## NbO5V (space group P4/nmm, No. 129)
CHGNet 0.3.0 (machine-learned potential) results
bulk modulus: 63 GPa

## Ag4MgPd4 (space group I4/mmm, No. 139)
DFT (r2SCAN) results
bulk modulus: 129 GPa

## Au8Cu2In (space group C2/m, No. 12)
DFT (r2SCAN) results
bulk modulus: 140 GPa

## TaFe4Zn (space group F-43m)
MACE-MPA-0 (machine-learned potential) results
bulk modulus: 185 GPa

## ordered Ga0.2Al0.8As0.4Sb0.6 (space group I-4m2, No. 119)
DFT (PBEsol) results
bulk modulus: 59 GPa

## BiKO2 (space group C2/c, No. 15)
DFT (r2SCAN) results
bulk modulus: 33 GPa

## FeLi2O4Rh (space group Imma, No. 74)
r2SCAN+U results
bulk modulus: 134 GPa

## Hf4InNb4Zn (space group Cmmm, No. 65)
hybrid DFT (HSE06) results
bulk modulus: 128 GPa

## AsAuKRb (space group Ama2, No. 40)
PET-OMAD-S (machine-learned potential) results
bulk modulus: 20 GPa

## C2H16N4O18P2U2 (space group P-1, No. 2)
r2SCAN+rVV10 results
bulk modulus: 29 GPa

## C2La2N4O (space group C2/c, No. 15)
DFT (r2SCAN) results
bulk modulus: 99 GPa

## Rh4Al (space group I4/m)
DFT (r2SCAN) results
bulk modulus: 248 GPa

## MgGeO3 (space group C2/m)
PET-OMAD-S (machine-learned potential) results
bulk modulus: 124 GPa
measured: MgGeO3 (ilmenite structure, R-3): bulk modulus = 187 GPa (isothermal, pressure derivative assumed 4, static compression)

## Ir2TaZn (space group I4/mmm, No. 139)
DFT (r2SCAN) results
bulk modulus: 274 GPa

## yttrium fluorosulfide (space group R-3m, No. 166)
DFT (r2SCAN) results
bulk modulus: 83 GPa

## thallium tetrafluoroaluminate (space group C2/c, No. 15)
DFT (r2SCAN) results
bulk modulus: 51 GPa

## BaMgO8Ru2 (space group P-3, No. 147)
DFT (r2SCAN) results
bulk modulus: 24 GPa

## BiBrSr4Te2 (space group I4/mmm, No. 139)
PET-OMat-S (machine-learned potential) results
bulk modulus: 28 GPa

## Al5Ca2Cu5 (space group Pmmm, No. 47)
DFT (r2SCAN) results
bulk modulus: 92 GPa

## ordered SrLaFe4Ge1.5Si2.5 (space group P4mm, No. 99)
DFT (r2SCAN) results
bulk modulus: 84 GPa

## PS2Sb2 (space group C2/m, No. 12)
rVV10 results
bulk modulus: 35 GPa

## Sc3ZrP3 (space group P213)
DFT (r2SCAN) results
bulk modulus: 115 GPa

## SnO2 (space group Fd-3m)
DFT (PBEsol) results
bulk modulus: 89 GPa
measured: SnO2 (rutile, P42/mnm): bulk modulus = 212.3 GPa

## BiPdTe3Y4 (space group R3m, No. 160)
r2SCAN+rVV10 results
bulk modulus: 71 GPa

## FeGa2NiPt2Ti2 (space group P-4m2, No. 115)
DFT (r2SCAN) results
bulk modulus: 188 GPa

## PS2 (space group C2, No. 5)
r2SCAN+rVV10 results
bulk modulus: 20 GPa

## CuMgPdPt (space group F-43m, No. 216)
DFT (r2SCAN) results
bulk modulus: 153 GPa

## GeSe5Y5 (space group C2/m, No. 12)
r2SCAN+rVV10 results
bulk modulus: 67 GPa

## BMn3Pt (space group Pm-3m, No. 221)
DFT (r2SCAN) results
bulk modulus: 122 GPa

## hcp copper
DFT (PBEsol) results
bulk modulus: 164 GPa
measured: Cu (Fm-3m): bulk modulus = 137.8 GPa

## TiV2 (space group I4/mmm, No. 139)
DFT (r2SCAN) results
bulk modulus: 115 GPa

## Ge4Ti5 (space group Pnma, No. 62)
DFT (r2SCAN) results
bulk modulus: 138 GPa